DFT results

At the DFT-r2SCAN level, Zr6AlSn2 (P-62m) shows a nearest neighbours (Zr–Al) of 2.74 Å and a nearest neighbours (Zr–Sn) of 2.97 Å.
At the DFT-r2SCAN level, Pt12Zn3Ga (P4/mmm, tetragonal) shows a nearest neighbours (Pt–Pt) of 2.75 Å, a nearest neighbours (Pt–Zn) of 2.75 Å and a nearest neighbours (Pt–Ga) of 2.76 Å.
According to r2SCAN+rVV10, Cs2CrRhS4 (C2/c, monoclinic) has a nearest neighbours (Cr–S) of 2.13 Å, a nearest neighbours (Rh–S) of 2.30 Å and a nearest neighbours (Cs–S) of 3.42 Å.
At the DFT-r2SCAN level, Mn2CoGe (P4/mmm, tetragonal) shows a nearest neighbours (Mn–Co) of 2.60 Å and a nearest neighbours (Mn–Ge) of 2.60 Å.
According to DFT-r2SCAN, La2Cu4ZnSi3 (P-4m2, tetragonal) has a nearest neighbours (Cu–Si) of 2.40 Å, a nearest neighbours (Cu–Zn) of 2.45 Å and a nearest neighbours (La–Si) of 3.16 Å.
According to DFT-r2SCAN, Sr2Ir2O7 (Fd-3m) has a nearest neighbours (Ir–O) of 1.97 Å and a nearest neighbours (Sr–O) of 2.26 Å.
At the DFT-r2SCAN level, PmSnSbO6 (P-31c, trigonal) shows a nearest neighbours (Sb–O) of 1.99 Å, a nearest neighbours (Sn–O) of 2.07 Å and a nearest neighbours (Pm–O) of 2.39 Å.
According to DFT-r2SCAN, LaIr2In5 (Immm) has a nearest neighbours (Ir–In) of 2.64 Å and a nearest neighbours (La–Ir) of 3.31 Å.
According to DFT-r2SCAN, KCa2NpO6 (R3) has a nearest neighbours (Np–O) of 2.00 Å, a nearest neighbours (Ca–O) of 2.28 Å and a nearest neighbours (K–O) of 2.56 Å.
At the DFT-r2SCAN level, Sc6Co5Cu (Immm, orthorhombic) shows a nearest neighbours (Sc–Co) of 2.70 Å and a nearest neighbours (Sc–Cu) of 2.78 Å.
According to DFT-r2SCAN, PdSeS (C2/m, monoclinic) has a nearest neighbours (S–S) of 2.09 Å, a nearest neighbours (Pd–S) of 2.37 Å and a nearest neighbours (Se–Se) of 2.43 Å.
At the DFT-r2SCAN level, Ti3FeCo2 (P4/mmm) shows a nearest neighbours (Ti–Fe) of 2.57 Å and a nearest neighbours (Ti–Co) of 2.58 Å.
According to DFT-r2SCAN, BaTi2As2O (P4/mmm, tetragonal) has a nearest neighbours (Ti–O) of 2.02 Å, a nearest neighbours (Ti–As) of 2.69 Å and a nearest neighbours (Ba–As) of 3.44 Å.
According to DFT-r2SCAN, V6MnGa (Amm2, orthorhombic) has a nearest neighbours (V–V) of 2.51 Å, a nearest neighbours (V–Mn) of 2.55 Å and a nearest neighbours (V–Ga) of 2.58 Å.
According to DFT-r2SCAN, Mg7Bi (Fm-3m, cubic) has a nearest neighbours (Mg–Bi) of 3.21 Å and a nearest neighbours (Mg–Mg) of 3.21 Å.